At the DFT (PBEsol) level, δ-hafnium nitride shows a volume of the unit cell of 90.53 Å³ and a number of atoms in the cell of 8.
At the DFT-LDA level, stannite copper zinc germanium selenide (#121) shows a volume of the unit cell of 332.0 Å³ and a number of formula units Z of 2.
At the r2SCAN meta-GGA level, OsSeS (Pmn21) shows a volume of the unit cell (6 atoms) of 102.2 Å³ and a volume per atom of 17.04 Å³.
At the GFN1-xTB (tight binding) level, AlAs3Ga3N (#160) shows a volume of the unit cell (hexagonal axes, Z = 3) of 495.3 Å³.
At the HSE12 level, Al3NiRu2 (#123) shows a volume of the unit cell (Z = 1) of 76.20 Å³.
At the r2SCAN+D3(BJ) level, S7Sn4Te (#156) shows a volume of the unit cell of 293.8 Å³ and a number of formula units Z of 1.
At the DFT (PBEsol) level, FeNaS2 (#92) shows a volume of the unit cell of 336.5 Å³, a number of formula units Z of 4 and a volume per atom of 21.03 Å³.
According to DFT (PBEsol), Se6Sr2TiZr (#123) has a volume of the unit cell of 260.9 Å³ and a number of formula units Z of 1.